## Zr<sub>3</sub>SeTe<sub>5</sub> [P3m1]
mBEEF results
density of electronic states g(E) within roughly 0.2 eV on either side of the Fermi level: 0.241 states/eV per atom

## AgAl3 [P63/mmc]
PBEsol results
density of electronic states g(E) within roughly 0.2 eV on either side of the Fermi level: 0.449 states/eV per atom

## VS<sub>2</sub> [R-3m]
rVV10 results
density of electronic states g(E) within roughly 0.2 eV on either side of the Fermi level: 0.561 states/eV per atom
average Fermi velocity: 3.161 10⁵ m/s
spin polarisation near the Fermi level: 3.10 %
maximum spin magnetic moment on a single atom: 0.537 μ_B

## AlZnMgSr [F-43m], at 1.5 GPa
LDA results
density of electronic states g(E) within roughly 0.2 eV on either side of the Fermi level: 0.327 states/eV per atom
average Fermi velocity: 8.613 10⁵ m/s

## Pt<sub>3</sub>Zr<sub>5</sub> [P-4m2]
rev-vdW-DF2 results
density of electronic states g(E) within roughly 0.2 eV on either side of the Fermi level: 0.754 states/eV per atom

## Ba2PtAuAl4 [Amm2]
HISS results
density of electronic states g(E) within roughly 0.2 eV on either side of the Fermi level: 0.425 states/eV per atom

## MoTa<sub>4</sub> [R-3m]
PBEsol results
density of electronic states g(E) within roughly 0.2 eV on either side of the Fermi level: 1.038 states/eV per atom
Voigt–Reuss–Hill shear modulus: 74.71 GPa
E<sub>Hill</sub>: 201.4 GPa
C<sub>11</sub>: 313.4 GPa
C<sub>12</sub>: 181.1 GPa
C<sub>13</sub>: 164.8 GPa

## Mn<sub>2</sub>Y<sub>2</sub>CSi<sub>2</sub> [C2/m], at 1.5 GPa
PBEsol results
density of electronic states g(E) within roughly 0.2 eV on either side of the Fermi level: 0.691 states/eV per atom
spin polarisation near the Fermi level: -8.70 %
maximum spin magnetic moment on a single atom: 0.443 μ_B

## AgCu<sub>2</sub> [C2/m]
TM results
density of electronic states g(E) within roughly 0.2 eV on either side of the Fermi level: 0.298 states/eV per atom

## Au5Sn [R32], +3% biaxial strain in the (0001) plane, other dimensions held
HSE06 results
remark: doubtful: the k-mesh, or the interpolation on it, may be too coarse
density of electronic states g(E) within roughly 0.2 eV on either side of the Fermi level: 0.260 states/eV per atom
E<sub>strained</sub> − E<sub>unstrained</sub>: 24.79 meV per atom

## (100)-oriented Ni<sub>2</sub>MgP<sub>2</sub> surface [I4/mmm], 7.6 Å thin film
LDA results
density of electronic states g(E) within roughly 0.2 eV on either side of the Fermi level: 0.467 states/eV per atom

## (0001)-oriented Ru<sub>3</sub>Cr surface [P6<sub>3</sub>/mmc], 6.3 Å thin film
WC results
density of electronic states g(E) within roughly 0.2 eV on either side of the Fermi level: 0.975 states/eV per atom
spin polarisation near the Fermi level: -18.56 %
maximum spin magnetic moment on a single atom: 1.627 μ_B